First-principles data

[r²SCAN+rVV10] RbCuZrSe3 (space group #63): cell volume (Z = 4) = 597.1 Å³
[DFT-r2SCAN] SrGdNiO4 (space group #107): cell volume (Z = 2) = 171.4 Å³, volume per atom = 12.24 Å³
[DFT-PBE] TiVO4 (space group #119): unit cell volume (Z = 2) = 135.7 Å³, volume per atom = 11.31 Å³
[r²SCAN+rVV10] Nb4WCN4 (space group R3m): volume of the conventional unit cell (hexagonal axes, Z = 3) = 320.9 Å³
[DFT-r2SCAN] LaRhNP (space group #129): cell volume V (Z = 2) = 126.2 Å³
[MACE-MPA-0 (machine-learned potential)] copper gallium oxide (space group #33): conventional cell volume (Z = 4) = 198.5 Å³
[EAM (force field)] CoCu (space group #67): unit cell volume (Z = 4) = 94.00 Å³
[rev-vdW-DF2] WPt3S8 (space group #12): unit-cell volume (24 atoms) = 449.0 Å³
[PET-OMat-S (machine-learned potential)] SrPd2Si2 (space group P4/nmm): conventional cell volume = 188.9 Å³, number of formula units Z = 2
[r²SCANh] Ag16RhB15O32 (space group #1): volume of the unit cell (64 atoms) = 917.1 Å³, volume per atom = 14.33 Å³
[DFT-r2SCAN] BaPtGa6 (space group #123): unit-cell volume (Z = 1) = 161.5 Å³
[DFT-r2SCAN] Ti4CdAg (space group #59): unit-cell volume = 211.3 Å³, number of atoms in the cell = 12